Computed values

r2SCAN predicts that Al3RhZn in P21/c has an electrons per atom (filled shells, Rh 4d) of 8.5, a band centre from the Fermi level (filled shells, Rh 4d) of -3.46 eV, an electrons per atom (filled shells, Zn 3d) of 9.9, a band centre from the Fermi level (filled shells, Zn 3d) of -8.20 eV, an electrons per atom (filled shells, Al 3p) of 2.4 and a band centre from the Fermi level (filled shells, Al 3p) of -4.37 eV.
r²SCAN+rVV10 gives I2Te2Th in C2/m an electrons per atom (filled shells, Th 6d) of 2.5, an electrons per atom (filled shells, Th 5f) of 0.6, a band centre from the valence band top (filled shells, Th 5f) of -1.44 eV, an electrons per atom (filled shells, Te 5s) of 1.8, a band centre from the valence band top (filled shells, Te 5s) of -10.39 eV and an electrons per atom (filled shells, Te 5p) of 4.1.
r2SCAN predicts that BaSc4O6 in Cmcm has an electrons per atom (filled shells, Ba 5p) of 5.8, a band centre from the Fermi level (filled shells, Ba 5p) of -14.23 eV, an electrons per atom (filled shells, Sc 3d) of 1.4, a band centre from the Fermi level (filled shells, Sc 3d) of -4.95 eV, an electrons per atom (filled shells, O 2p) of 5.0 and a band centre from the Fermi level (filled shells, O 2p) of -6.25 eV.
r2SCAN predicts that BaIn2PdSn in I4mm has an electrons per atom (filled shells, In 5p) of 2.1, a band centre from the Fermi level (filled shells, In 5p) of -2.84 eV, an electrons per atom (filled shells, Sn 5s) of 1.5, a band centre from the Fermi level (filled shells, Sn 5s) of -7.12 eV, an electrons per atom (filled shells, Sn 5p) of 3.0 and a band centre from the Fermi level (filled shells, Sn 5p) of -2.31 eV.
r²SCAN+rVV10 gives C16H14N2O3S in P-1 an electrons per atom (filled shells, C 2p) of 2.8, a band centre from the valence band top (filled shells, C 2p) of -5.20 eV, an electrons per atom (filled shells, H 1s) of 0.7, a band centre from the valence band top (filled shells, H 1s) of -6.16 eV, an electrons per atom (filled shells, O 2p) of 4.5 and a band centre from the valence band top (filled shells, O 2p) of -4.64 eV.
r2SCAN predicts that LaN2STa in P4mm has an electrons per atom (filled shells, La 5d) of 1.4, a band centre from the valence band top (filled shells, La 5d) of -2.95 eV, an electrons per atom (filled shells, La 4f) of 0.2, a band centre from the valence band top (filled shells, La 4f) of -1.77 eV, an electrons per atom (filled shells, Ta 5d) of 2.7 and a band centre from the valence band top (filled shells, Ta 5d) of -3.55 eV.
r²SCAN+U gives CoFe3O24P6V2 in P1 an electrons per atom (filled shells, P 3p) of 1.0, a band centre from the valence band top (filled shells, P 3p) of -5.64 eV, an electrons per atom (filled shells, O 2p) of 5.1 and a band centre from the valence band top (filled shells, O 2p) of -3.42 eV.
r2SCAN gives Ag3In2O12P3 in C2/c an electrons per atom (filled shells, Ag 4d) of 9.9, a band centre from the valence band top (filled shells, Ag 4d) of -1.54 eV, an electrons per atom (filled shells, In 5s) of 0.5, a band centre from the valence band top (filled shells, In 5s) of -7.64 eV, an electrons per atom (filled shells, In 5p) of 0.8 and a band centre from the valence band top (filled shells, In 5p) of -6.14 eV.
r²SCAN+rVV10 predicts that La6PSb2Te3 in C2/m has an electrons per atom (filled shells, La 5d) of 2.1, an electrons per atom (filled shells, La 4f) of 0.2, a band centre from the Fermi level (filled shells, La 4f) of -2.13 eV, an electrons per atom (filled shells, Sb 5s) of 1.5, a band centre from the Fermi level (filled shells, Sb 5s) of -9.22 eV and an electrons per atom (filled shells, Sb 5p) of 3.7.
r2SCAN gives Cu2InRhSc4 in R-3m an electrons per atom (filled shells, Sc 3d) of 1.9, a band centre from the Fermi level (filled shells, Sc 3d) of -2.04 eV, an electrons per atom (filled shells, Rh 4d) of 8.4, a band centre from the Fermi level (filled shells, Rh 4d) of -2.90 eV, an electrons per atom (filled shells, Cu 3d) of 9.7 and a band centre from the Fermi level (filled shells, Cu 3d) of -3.22 eV.
r2SCAN gives Hf4Co2IrCu in R-3m an electrons per atom (filled shells, Cu 3d) of 9.6 and a band centre from the Fermi level (filled shells, Cu 3d) of -3.57 eV.
r2SCAN predicts that Nb3AlB4 in Pmmm has an electrons per atom (filled shells, Nb 4d) of 4.2, a band centre from the Fermi level (filled shells, Nb 4d) of -3.34 eV, an electrons per atom (filled shells, Al 3p) of 2.0, a band centre from the Fermi level (filled shells, Al 3p) of -3.80 eV, an electrons per atom (filled shells, B 2p) of 2.4 and a band centre from the Fermi level (filled shells, B 2p) of -5.22 eV.
r2SCAN gives O24Rb4Te3V6 in R-3c an electrons per atom (filled shells, Rb 4p) of 6.0, a band centre from the valence band top (filled shells, Rb 4p) of -8.17 eV, an electrons per atom (filled shells, V 3d) of 3.0, a band centre from the valence band top (filled shells, V 3d) of -2.90 eV, an electrons per atom (filled shells, Te 5s) of 1.2 and a band centre from the valence band top (filled shells, Te 5s) of -8.33 eV.
r2SCAN predicts that F4La2S in R-3m has an electrons per atom (filled shells, F 2p) of 5.5 and a band centre from the valence band top (filled shells, F 2p) of -4.30 eV.
r²SCAN+rVV10 gives C10H12CuN8S2 in P21/c an electrons per atom (filled shells, H 1s) of 0.7, a band centre from the valence band top (filled shells, H 1s) of -6.27 eV, an electrons per atom (filled shells, S 3p) of 4.3 and a band centre from the valence band top (filled shells, S 3p) of -1.94 eV.
r²SCAN+U predicts that Ba3CeCr2O9 in C2 has an electrons per atom (filled shells, Ba 5p) of 5.9, a band centre from the valence band top (filled shells, Ba 5p) of -10.87 eV, an electrons per atom (filled shells, Ce 5d) of 1.7, a band centre from the valence band top (filled shells, Ce 5d) of -3.22 eV, an electrons per atom (filled shells, Ce 4f) of 0.9 and a band centre from the valence band top (filled shells, Ce 4f) of -1.92 eV.